DFT results

Q: What does r2SCAN+U give for trigonal FeNpO6Zn (P-31c)?
A: The distance to the convex hull is 128 meV atom⁻¹, the mass per unit volume is 7.30 g/cm3 and the energy of formation including the spin-orbit interaction is -2.140 eV per atom.